Calculated properties

Calculations on the CaSi/β-Ga2O3(001) contact with r2SCAN meta-GGA yield an interfacial energy σ of -3.12 J/m².
With r2SCAN meta-GGA, we obtain for Ir1 Pt2 V1 (space group P4/mmm) a 3d-projected local density of states at the Fermi level per eV per vanadium atom of 1.34, a 5d-projected local density of states at the Fermi level per eV per iridium atom of 0.92 and a 5d-projected local density of states at the Fermi level per eV per platinum atom of 0.66.